Simulation summary

DFT (r2SCAN) gives WTa$_{2}$B$_{6}$ [R$\bar{3}$m] a lowest optical phonon at the zone centre (negative if imaginary) of 90.72 cm⁻¹.

DFT (r2SCAN) gives Mo$_{8}$TaTi$_{3}$ [Immm] a permittivity at 633 nm (ε1) of 0.30 and a permittivity at 633 nm (ε2) of 30.